We ran HSE06 on a (001) slab of Ru1 Sb1 Te1 (P2_1) (terminated by Sb over Te, from the bulk band edges) and found that its surface ionization potential (IP) is 5.36 eV.
We ran r2SCAN+rVV10 on the (100) surface of MgHg3S4 (P-43m) and found that its surface ionization potential (IP) is 6.06 eV.
We ran HSE06 on a (001) slab of terbium disilicate (P-1) (terminated by O over 2 O, from the bulk band edges) (remark: 4f levels left out) and found that its surface ionization potential (IP) is 7.35 eV.
When a 2D form of Cl2 O2 Pb2 Sr1 (C2/m) (1 ML) is calculated with HSE06, the surface ionization potential (IP) is 6.79 eV.
We ran HSE06 on a (100) slab of ordered Cd0.5Zn0.5O (Pna2_1) (terminated by CdZnO over O, from the bulk band edges) and found that its surface ionization potential (IP) is 6.57 eV.
When the (210) surface of rock-salt SrO (Fm-3m) (ending in half a plane of SrO over SrO, from the bulk band edges) is calculated with HSE06, the surface ionization potential (IP) is 4.52 eV.
When a (-111) slab of C5H9CdClN2S3 (P-1) (terminated by 3 H over H, from the bulk band edges) is calculated with HSE06, the surface ionization potential (IP) is 6.61 eV.
We ran revTPSS on a 2D form of S1 Sb4 Se1 Te4 (uniaxial Δa/a0 = +2% at fixed transverse dimensions, with a the shortest lattice vector) (remark: doubtful) and found that its ionization potential (IP) is 5.08 eV.
We ran HSE06 on a (011) slab of C28H28Br2Cd2N4O10 (P-1) (terminated by H over H and H, from the bulk band edges) and found that its surface ionization potential (IP) is 6.19 eV.
When a (101) slab of Ga2 La2 O8 Pb1 Sr1 (P2_1) is calculated with r²SCAN, the surface ionization potential (IP) is 5.23 eV.
We ran r²SCAN on the (001) surface of CuSeO4 (P21/m) (ending in O (out of SeO) over Se (out of SeO) and 2 O, from the bulk band edges) and found that its surface ionization potential (IP) is 8.94 eV.
We ran r2SCAN+U on the (001) surface of Sr3LaMo3O12 (P-1) and found that its surface ionization potential (IP) is 3.65 eV.